First-principles data

CoRh2Pd [I-4m2] was studied in SevenNet-l3i5 (machine-learned potential), where its c11 equals 214.6 GPa, its c12 equals 218.5 GPa, its c13 equals 181.4 GPa, its c33 equals 281.5 GPa and its c44 equals 99.38 GPa. VZrTa2Ge2 [I4mm] was studied in PET-MAD-S 1.6 (machine-learned potential), where its c11 equals 169.2 GPa, its c12 equals 174.4 GPa, its c13 equals 82.63 GPa, its c33 equals 325.3 GPa and its c44 equals 57.42 GPa. Nb2As [I4/mmm] was studied in HSE06 (remark: doubtful: the cell is unstable against strain in DFT), where its c11 equals 171.3 GPa, its c12 equals 223.7 GPa, its c13 equals 142.7 GPa, its c33 equals 371.7 GPa and its c44 equals 70.25 GPa. Mg7Si4O14(OH)2 [C2] was studied in MS2 (remark: in the model cell's axes, which needn't be the real crystal's), where its c11 equals 265 GPa, its c12 equals 69.0 GPa, its c13 equals 91.8 GPa, its c33 equals 289 GPa, its c44 equals 91.7 GPa and its c66 equals 86.0 GPa. GePb2C2Sn [I-4m2] was studied in HSE06 (remark: doubtful: the cell is unstable against strain in DFT), where its c11 equals 125.3 GPa, its c12 equals 27.07 GPa, its c13 equals 56.61 GPa, its c33 equals 81.80 GPa and its c44 equals -85.08 GPa. Within MACE-MPA-0 (machine-learned potential), SbTeO [I4/mmm] (remark: doubtful: it relaxed to a cell whose proportions differ from the given one's by over 8%) is found to have a c11 of 64.13 GPa, a c12 of 65.78 GPa, a c13 of 57.80 GPa, a c33 of 86.82 GPa and a c44 of 0.80 GPa. Within r2SCAN, KCs2P [Fm-3m] is found to have a c11 of 12.14 GPa, a c12 of 14.80 GPa and a c44 of 12.79 GPa. IrSi [Pm-3m] was studied in PBEsol (remark: doubtful: the cell is unstable against strain in DFT), where its c11 equals 116.7 GPa, its c12 equals 345.7 GPa and its c44 equals 96.13 GPa.